crystal  symmetry  system  method  result
Ac2O2Se  P-3m1  temperature: 600 K  DFT-r2SCAN  lattice thermal conductivity 4.6 W/m-K; κ_lat without phonon-isotope scattering 4.6 W/m-K; lattice thermal conductivity of a polycrystal with 100 nm grains 3.3 W/m-K; lattice thermal diffusivity 2.7 mm²/s; heat capacity at constant volume (Cv) 1.74 MJ/(m³ K); mode-heat-capacity-weighted average anharmonic linewidth as a percentage of frequency 3.0
B1 BaTe  -  -  r2SCAN+rVV10 and r2SCAN  effective LO phonon energy ħω_LO 17 meV